First-principles data

## orthorhombic Ni5LaGe3 in Cmcm, O interstitial
DFT (r2SCAN) results
binding energy of one added O atom: 2.24 eV
volume that one added O atom takes up: 8.9 Å³
change of the cell's net moment with one O atom added: 0.00 μB

## NbAs in I41md, interstitial O
DFT (r2SCAN) results
binding energy of one added O atom: 2.01 eV
volume that one added O atom takes up: 8.8 Å³
change of the cell's net moment with one O atom added: 0.00 μB